Computed values

crystal, space group, experimental value, method, remark, result
trigonal KMn4NCl6, P3, -, r2SCAN+U, -, maximum local magnetic moment 3.93 Bohr magnetons; magnetic polarization J 0.00 T; E(lowest non-FM order) − E(FM) -112 meV per magnetic atom
Hf2Au2GaAl, P-4m2, -, HSE06 hybrid DFT, -, high-frequency dielectric constant ε∞ 17.26; lowest optical phonon frequency at Γ 89 cm-1; highest zone-centre vibrational frequency including the LO shift 289 cm-1
hexagonal hafnium nitride, P6_3mc, "HfN (cubic, Fm-3m): formation enthalpy -88.24 kcal/mol, or -1.913 eV/atom", r2SCAN+rVV10, doubtful: it includes the strain energy of another functional's geometry, formation energy per atom -1.55 eV atom⁻¹
tetragonal ZrIr4Be, P4/nmm, -, r2SCAN meta-GGA, -, cell volume per atom 14.0 Å³/atom